monoclinic K₃Na₃FeCl₈ in C2/m was studied in r2SCAN+U+rVV10, where its net magnetization equals 0.27 Bohr magnetons per atom.
Within r²SCAN, orthorhombic Ti₃Ta₂Mo₃ in Immm is found to have a reflectance at 450 nm of 54 %, a reflectance at 550 nm of 57 %, a reflectance at 633 nm of 59 % and a reflectance at 650 nm of 59 %.
The 237Np Mössbauer spectrum of K4LiNp3O12 in I4/mmm was studied in r²SCAN, where its ⟨δ⟩ relative to NpAl₂ equals -67 mm/s.
Ta5Zn in Cmmm was studied in r²SCAN, where its ε″ (interband, 0.5 eV) equals 92, its ε″ (interband, 0.75 eV) equals 54, its ε″ (interband, 1 eV) equals 37, its ε″ (interband, 1.25 eV) equals 34, its ε″ (interband, 1.5 eV) equals 28 and its ε″ (interband, 2 eV) equals 27.
trigonal Ag₃ZrNbS₅ in P3 was studied in r2SCAN+rVV10, where its formation energy equals -0.92 eV atom⁻¹.
Within r²SCAN, tetragonal TlRaO₃ in I4/mcm is found to have a r2SCAN full-QHA average linear CTE at 300 K of 24.4 ×10⁻⁶ K⁻¹, a fraction of the positive contribution to thermal expansion canceled by modes with negative Grüneisen parameters at 300 K (r2SCAN) of 1 % and a product of the modulus of elasticity E and the squared mean coefficient of linear thermal expansion at 300 K from r²SCAN of 39.5 J/(m³ K²).
Within r²SCAN, triclinic ScAu₈Ga₂ in P-1 is found to have a calculated band gap Eg of 0.00 eV.
Within r2SCAN+rVV10 with HSE06 band edges, Al on Mg's site in Mg2Cd3Se5 in I-4m2 (in the growth that favours it most) is found to have a defect formation energy of the +1 charge state for EF at the valence band edge of -1.67 eV and a defect formation energy of the 0 charge state for EF at the valence band edge of 0.55 eV.
Within HISS, the monoclinic PtCuZn₃(001) surface in C2/c (4.3 Å thick film) is found to have a calculated band gap Eg of 0.00 eV.
tetragonal Sr₂AgAu₃As₄ in P-4m2 was studied in r²SCAN, where its volume per atom equals 22.2 Å³ per atom.
Within r2SCAN+U, cubic uranyl oxide (UO₃) in Pm-3m is found to have a bulk modulus B of 163 GPa.
Within SG4, V_B[0] in cubic Hf₄BN₃ in Pm-3m (32-atom supercell, elemental reference states) is found to have an E_f of 0.92 eV.